{"compound": "hafnium titanium zirconium nitride Hf3TiZr4N2", "space_group": "Fmmm, no. 69", "method": "r2SCAN", "Ti–neighbour distance averaged over the 2 closest atoms [Å]": 2.092}